formula  symmetry  method  remark  net moment [μB per formula unit]
Zr2W3Si  P4332  r2SCAN  -  0.00
La2PI2  P-3m1  vdW-DF3-opt2  -  0.00
C12H12F4CuN2  P-1  r2SCAN+D3(BJ)  another spin order may be lower  1.00
Sr2ZnGe2OSe6  P-42_1m  r2SCAN+rVV10  -  0.00
NiAsO4  I4_1md  r2SCAN+rVV10  -  1.00
Zr2TaCu2C3  I4/mmm  r2SCAN  -  0.00
calcium aluminum pentahydride (CaAlH5)  C2/c  r2SCAN  -  0.00
Ni2Pt  Immm  r2SCAN  -  2.02
BaRu2O5F2  C2  r2SCAN+rVV10  -  0.00
GdMn4In4Al4  I4/mmm  PBE+U  another spin order may be lower  2.42
RbVOI4  C2/m  LDA  another spin order may be lower  0.58
Sr2Pd18Sb3P7  P3m1  r2SCAN  -  0.00
PtVO4  I4_1md  r2SCAN  -  0.00
Ni6Mo2Sb2O17  R32  r2SCAN+U+rVV10  the magnetic order is undecided  4.00
BaLaAlTiO6  F-43m  r2SCAN  -  0.00
CoAg  R-3m  LDA  another spin order may be lower  1.67
Ba2Mn6O13  C2/m  r2SCAN  another spin order may be lower  19.99
Ni11Fe2O14  Pmma  HSE06  the magnetic order is undecided  0.00
ScHf3CN3  Pm-3m  r2SCAN  -  0.00
TiPd2Al3  P4/mmm  r2SCAN  -  0.00
Fe2Au6Ag  C2/m  mBEEF  another spin order may be lower  6.90
AcSb  Fm-3m  HSE06  -  0.00
Cu2AgP2  P21/c  r2SCAN+rVV10  -  0.00
Co4CuPt3  Cm  MS-B86bl  another spin order may be lower  8.78
CrVF7  Imma  r2SCAN+U+rVV10  -  2.00
Mn4GaP8  I4_1/a  PBE  another spin order may be lower  0.60
half-Heusler UNiSn  -  r2SCAN  -  0.00
Sc4GeTe3  Cmmm  r2SCAN+rVV10  -  0.00
X2-YSO  C2/c  r2SCAN  -  0.00
Dy3O4Br  Cmcm  PBE  4f moments left out  0.00
KRbMnF5  Pmmm  CAM-B3LYP  another spin order may be lower  4.0
potassium peroxochromate (K3Cr(O2)4)  I-42m  r2SCAN+U  the magnetic order is undecided  1.00